Calculated properties

compound, space group, case, theory, average distance between Lu and its 8 nearest neighbours [angstrom]
SrYLuH8, Pmm2, 2 + 2 superlattice, r²SCAN, 2.168